Computed values

r2SCAN+U gives TiTaO4 (Cmm2) an energy above the convex hull of 9 meV atom⁻¹, a ρ of 7.09 g/cc and an energy of formation including the spin-orbit interaction of -3.227 eV/atom.

r2SCAN+U predicts that Y4MgCr3O12 (P-1) has an energy above the convex hull of 5 meV atom⁻¹ and a ρ of 5.51 g/cc.

r2SCAN meta-GGA gives La3Mo4O16F (P-1, triclinic) an energy above the convex hull of 8 meV atom⁻¹, a cohesive energy Ec of 6.19 eV/atom and a ρ of 4.80 g/cc.

r2SCAN meta-GGA predicts that Li4Ce3USe8 (R-3m, rhombohedral) has an energy above the convex hull of 9 meV atom⁻¹, a cohesive energy Ec of 4.58 eV/atom, a ρ of 5.41 g/cc and an energy of formation including the spin-orbit interaction of -1.830 eV/atom.

r2SCAN+rVV10 predicts that Tl2Ag2PuSe4 (C2/m, monoclinic) has an energy above the convex hull of 0.0 meV atom⁻¹, a cohesive energy Ec of 3.61 eV/atom, a ρ of 8.38 g/cc and an energy of formation including the spin-orbit interaction of -0.741 eV/atom.

r2SCAN meta-GGA gives niobyl phosphate (Pnma, orthorhombic) an energy above the convex hull of 11 meV atom⁻¹, a cohesive energy Ec of 6.12 eV/atom and a ρ of 3.69 g/cc.

r2SCAN+rVV10 gives Cs3Bi2ScS6 (C2/m, monoclinic) an energy above the convex hull of 3 meV atom⁻¹, a cohesive energy Ec of 3.80 eV/atom, a ρ of 5.11 g/cc and an energy of formation including the spin-orbit interaction of -1.233 eV/atom.

r2SCAN meta-GGA gives CsTaN2 (I-42d, tetragonal) an energy above the convex hull of 0.0 meV atom⁻¹, a cohesive energy Ec of 5.68 eV/atom, a ρ of 6.66 g/cc and an energy of formation including the spin-orbit interaction of -1.125 eV/atom.

r2SCAN meta-GGA gives La4O4Te3 (Amm2) an energy above the convex hull of 53 meV atom⁻¹, a cohesive energy Ec of 6.03 eV/atom, a ρ of 6.43 g/cc and an energy of formation including the spin-orbit interaction of -2.946 eV/atom.

r2SCAN+rVV10 predicts that Cs4SnS4 (P4_2/nmc, tetragonal) has an energy above the convex hull of 14 meV atom⁻¹, a cohesive energy Ec of 3.37 eV/atom, a ρ of 3.79 g/cc and an energy of formation including the spin-orbit interaction of -1.275 eV/atom.

r2SCAN+rVV10 predicts that Sr2CuO2I2 (I4/mmm, tetragonal) has an energy above the convex hull of 0.0 meV atom⁻¹, a cohesive energy Ec of 4.38 eV/atom, a ρ of 5.44 g/cc and an energy of formation including the spin-orbit interaction of -1.999 eV/atom.

r2SCAN+rVV10 gives Zr6CBr12 (R-3, rhombohedral) an energy above the convex hull of 28 meV atom⁻¹, a cohesive energy Ec of 4.77 eV/atom and a ρ of 5.07 g/cc.

r2SCAN+rVV10 gives KY2AuTe4 (Cmcm, orthorhombic) an energy above the convex hull of 43 meV atom⁻¹, a cohesive energy Ec of 4.26 eV/atom, a ρ of 6.08 g/cc and an energy of formation including the spin-orbit interaction of -1.318 eV/atom.

r2SCAN+rVV10 gives TlPmGeBr6 (P312, trigonal) (remark: 4f levels left out) an energy above the convex hull of 55 meV atom⁻¹, a ρ of 4.70 g/cc and an energy of formation including the spin-orbit interaction of -1.307 eV/atom.

r2SCAN+U predicts that monoclinic Ba2CuSi2O7 has an energy above the convex hull of 24 meV atom⁻¹ and a ρ of 4.66 g/cc.

r2SCAN meta-GGA predicts that Ba4ZnPu3O12 (P-1, triclinic) has an energy above the convex hull of 19 meV atom⁻¹, a cohesive energy Ec of 5.70 eV/atom, a ρ of 8.03 g/cc and an energy of formation including the spin-orbit interaction of -3.075 eV/atom.